When MoPdPt14 [P4/mmm] is calculated with r2SCAN, the reflectance (450 nm) is 74 %, the reflectance (550 nm) is 75 %, the reflectance (633 nm) is 78 % and the reflectance (650 nm) is 78 %.
We ran r2SCAN on TaCr$_{4}$Al [F$\bar{4}$3m, no. 216] and found that its reflectance (450 nm) is 62 %, its reflectance (550 nm) is 62 %, its reflectance (633 nm) is 66 % and its reflectance (650 nm) is 67 %.
When Pd$_{5}$Cu$_{2}$Bi [I4/mmm, no. 139] is calculated with r2SCAN, the reflectance (450 nm) is 59 %, the reflectance (550 nm) is 63 %, the reflectance (633 nm) is 64 % and the reflectance (650 nm) is 64 %.
We ran r2SCAN on Sc2CuAu [P4/mmm] and found that its reflectance (450 nm) is 28 %, its reflectance (550 nm) is 35 %, its reflectance (633 nm) is 49 % and its reflectance (650 nm) is 50 %.
When ScMg$_{2}$In$_{4}$ [Cmmm, no. 65] is calculated with r2SCAN, the reflectance (450 nm) is 64 %, the reflectance (550 nm) is 66 %, the reflectance (633 nm) is 64 % and the reflectance (650 nm) is 65 %.
When Ca8Rh2Au3 [Cmmm] is calculated with r2SCAN, the reflectance (450 nm) is 53 %, the reflectance (550 nm) is 58 %, the reflectance (633 nm) is 62 % and the reflectance (650 nm) is 62 %.
We ran r2SCAN on Y$_{3}$Mg$_{2}$Ir$_{3}$Zn [Amm2, no. 38] and found that its reflectance (450 nm) is 57 %, its reflectance (550 nm) is 56 %, its reflectance (633 nm) is 59 % and its reflectance (650 nm) is 59 %.
When Ba$_{2}$PtAu$_{3}$Ga$_{4}$ [P$\bar{4}$m2, no. 115] is calculated with r2SCAN, the reflectance (450 nm) is 57 %, the reflectance (550 nm) is 69 %, the reflectance (633 nm) is 68 % and the reflectance (650 nm) is 68 %.
When Sr$_{2}$CuAuSb$_{2}$ [P$\bar{6}$m2, no. 187] is calculated with r²SCAN+rVV10, the reflectance (450 nm) is 49 %, the reflectance (550 nm) is 53 %, the reflectance (633 nm) is 52 % and the reflectance (650 nm) is 51 %.
We ran r2SCAN on FeCo3 [I4/mmm] and found that its reflectance (450 nm) is 56 %, its reflectance (550 nm) is 64 %, its reflectance (633 nm) is 63 % and its reflectance (650 nm) is 63 %.
When Y$_{4}$ZrN$_{5}$ [I4/m, no. 87] is calculated with r2SCAN, the reflectance (450 nm) is 25 %, the reflectance (550 nm) is 16 %, the reflectance (633 nm) is 7 % and the reflectance (650 nm) is 6 %.
We ran r2SCAN on ZrMnAl$_{2}$ [Cmcm, no. 63] and found that its reflectance (450 nm) is 52 %, its reflectance (550 nm) is 52 %, its reflectance (633 nm) is 54 % and its reflectance (650 nm) is 55 %.